{"compound": "(110) Ir1 Ni1 Si1 surface", "space_group": "No. 216", "system": "spin polarization neglected", "method": "r2SCAN", "specific surface energy [J/m^2]": 2.2}
{"compound": "(100) SrCu(OH)₄·H₂O surface", "space_group": "No. 13", "system": "terminated by H over O and H, from the bulk band edges", "method": "HSE06", "E_vac − E_VBM [eV]": 5.3}
{"compound": "(11-20) Ba1 F6 Sn1 surface", "space_group": "No. 148", "method": "r2SCAN", "specific surface energy [J/m^2]": 0.3}
{"compound": "BaGeF6", "space_group": "R-3m", "method": "HSE06", "remark": "or more", "smallest HSE06-calculated vertical energy difference between the electron band and the next band near the CB edge [eV]": 3}
{"compound": "Ca2 O4 V1", "space_group": "No. 139", "system": "at the lattice parameters of Sr₂VO₄", "method": "PBEsol+DMFT", "largest local d moment surviving at long times in the paramagnet [Bohr magnetons]": 0.704, "largest instantaneous d-electron local moment [Bohr magnetons]": 1.583, "mass enhancement factor": 2.167}
{"compound": "C3 Ge4 Pb1 Si6", "space_group": "No. 160", "method": "GFN1-xTB (tight binding)", "electronic DOS in a window of about ±0.4 eV centered on the Fermi energy [states/eV per atom]": 0.092}
{"compound": "(101) chalcopyrite AgGaSe₂ surface", "space_group": "No. 122", "system": "terminated by Ag over Se, from the bulk band edges", "method": "r2SCAN", "surface electron affinity χ [eV]": 4.6}
{"compound": "(100) spinel MgCo₂O₄ surface", "system": "spin polarization neglected", "method": "r2SCAN", "E_vac − E_VBM [eV]": 4.9}
{"compound": "Au2 Pd9 Zr1", "space_group": "No. 123", "method": "r2SCAN", "density of states at the Fermi energy [per eV per atom]": 0.72}
{"compound": "K2 Pb2 Se1 Te2", "space_group": "No. 12", "method": "r2SCAN+rVV10 shifted to the HSE06 gap", "long-wavelength refractive index": 2.80, "electronic part of the relative permittivity (εel)": 7.82, "index of refraction at 589 nm": 3.15, "zero-frequency electronic birefringence Δn(0)": 0.596, "refractive-index anisotropy at 589 nm": 0.851, "absorption threshold for vertical transitions at α = 1 μm⁻¹ [eV]": 1.41}
{"compound": "Ga1 In4 P4 Sb1", "space_group": "No. 160", "method": "GFN1-xTB (tight binding)", "volume per atom [Å³ per atom]": 27}
{"compound": "Li2SnSeS2", "space_group": "Cmc21", "method": "perturbation theory (r2SCAN)", "high-frequency dielectric constant ε∞ used in the AMSET calculation": 4.7}
{"compound": "(110) Fe1 Ni3 surface", "space_group": "No. 123", "system": "slab thickness = 3.5 Å", "method": "HSE12s", "calculated energy gap [eV]": 0.0}
{"compound": "Cu2ZnSiSe2S2", "space_group": "C2", "system": "(110) surface, ending in half a plane of Se over Zn, from the bulk band edges", "method": "r2SCAN", "surface electron affinity χ [eV]": 3.9}
{"compound": "La1 Mg1 Rh1", "space_group": "No. 62", "method": "r2SCAN", "nearest-neighbour Mg–Rh distance [Å]": 2.72, "nearest-neighbour La–Rh distance [Å]": 3.03}
{"compound": "Al1 Cd2 F8 K1", "space_group": "No. 10", "method": "r2SCAN", "E above hull [meV per atom]": 84, "E_coh [eV/atom]": 4.12, "density ρ [g/cm³]": 4.34}